Computed values

Zr2TlC (P63/mmc), holes by r²SCAN + spin-orbit coupling (remark: The undoped crystal's own electrons and holes change the coefficient by 10 μV/K or more up to 10²¹ per cm³ at 300 K, up to 10²¹ at 600 K and up to 10²¹ at 900 K, and the second set's often at heavier doping and lower temperature too. Those values hang on the overlap, and on giving electrons and holes the same relaxation time. r2SCAN can close a real gap. HSE06 gives these bands no gap) → Seebeck coefficient at 600 K (doping 1e+18 per cm³) 16 μV/K, Seebeck coefficient at 600 K (doping 1e+19 per cm³) 16 μV/K, Seebeck coefficient at 600 K (doping 1e+20 per cm³) 16 μV/K, Seebeck coefficient at 600 K (doping 1e+21 per cm³) 16 μV/K
chromium(III) sulfate (Cr2(SO4)3) (R-3, rhombohedral), (0001) surface, outermost layer CrO3, subsurface 3 O, from the bulk band edges by HSE06 → surface ionization energy 9.30 eV
Zr2Hf3C2N3 (Cm, monoclinic), neutral vacancy on the Zr sublattice (next to 6 N), simulation box of 30 atoms by PBEsol → density of states within about 0.4 eV of the Fermi level 0.200 states/eV per atom
carbon dioxide (CO2) (R-3c, rhombohedral), at p = 2 GPa by HSE06+D3 → lowest optical phonon at the zone centre (negative if imaginary) 43.60 cm⁻¹
a-Ge25Sb25Se50 (at.%) by r²SCAN+rVV10 (remark: a learned potential made the glass; this method failed its lab check; its conductivities tend to be low) → Allen-Feldman thermal conductivity (600 K) 0.170 W/(m K)
Al2InP2Sb (P3m1, trigonal) by r2SCAN → formation energy -0.39 eV per atom
aluminum nitride (AlN) (R3m, rhombohedral) by r2SCAN → bulk modulus 210 GPa; vs experimental value: AlN (wurtzite, P63mc): bulk modulus = 210 GPa (300 K)
AlGeTe3 (P-31m) by HSE06 → calculated least direct gap 1.86 eV, calculated band gap with spin-orbit coupling 1.57 eV, density 4.95 g/cm³, energy above competing phases 1 meV/atom
HgPSe2S (P-1, triclinic) by r²SCAN+rVV10 → energy above hull 0.0 meV/atom, cohesive energy 2.78 eV/atom, density 5.47 g/cm³, formation energy with spin-orbit coupling -0.230 eV/atom
VO2 (I4/m) by SOGGA (remark: doubtful: it includes the strain energy of another functional's geometry) → formation energy -2.35 eV per atom; vs experimental value: V2O4 (P21/c): formation enthalpy = -342 kcal/mol (298 K)
CdLiNaO2 (P3m1, trigonal), (11-20) in-plane biaxial strain of +3%, no out-of-plane cell relaxation by r2SCAN → static dielectric constant 11.1
Ta3La3N8 (P2_1/c, monoclinic) by r2SCAN → density 9.03 g/cm³, cohesive energy 6.87 eV/atom
Al3Hf5 (P6_3/mcm, hexagonal), Hf 4f XPS peak, reference: hafnium, in space group 194 by r2SCAN → binding energy from the Fermi level 13.92 eV, binding energy shift -0.28 eV, initial state part of the shift -0.26 eV, screening part of the shift -0.02 eV
Al9Ni3Hf2 (C2/c, monoclinic) by r2SCAN → states at the Fermi level per eV per atom of its element (Hf 5d) 0.94, states at the Fermi level per eV per atom of its element (Ni 3d) 0.36, states at the Fermi level per eV per atom of its element (Al 3p) 0.16
RhVO4 (I41md) by HSE06 → calculated band gap 1.34 eV
Sn2GaK5 (P2_1/m, monoclinic) by r²SCAN shifted to the HSE06 gap → refractive index at long wavelengths 3.28, electronic permittivity 10.8, birefringence at long wavelengths 1.413, birefringence at 589 nm 1.054, onset of direct absorption at 1 per μm 0.79 eV
Cu2RuCa3 (I4_1/amd, tetragonal) by r2SCAN → volume 23.8 Å³ per atom
Hf2NiSrO6 (Pmma, orthorhombic) by r²SCAN+U → calculated band gap 3.09 eV
potassium strontium carbonate fluoride (KSr(CO3)F) (P-6m2, hexagonal) by r2SCAN (remark: signs depend on the cell's orientation) → piezoelectric strain coefficient (d22) -9.6 pC/N
Sn2Si6C7Ge (R3m, rhombohedral), neutral vacancy on the Sn sublattice (site 1 of 2), 48-atom supercell, elemental reference states by SCAN+rVV10 (remark: doubtful: it includes the strain energy of another functional's geometry) → formation energy 4.15 eV
Ti2Sc2Co4Ge7 (I4/mmm), random alloy by r2SCAN → mixing energy 5.4 meV/atom, interaction parameter 0.081 eV per shared site, net spin moment 0.00 μB/atom, density 7.18 g/cm³, volume above Vegard's law -0.4 %
CdPt2Rh (C2/m, monoclinic) by r2SCAN → calculated band gap 0.00 eV
yttrium gallium garnet (Y3Ga5O12), H interstitial by r²SCAN with HSE06 band edges → transition level above valence band (+1/-1) 4.38 eV, transition level below conduction band (+1/-1) 0.97 eV
Li53N18H (P3m1, trigonal) by HSE06 → calculated band gap 2.40 eV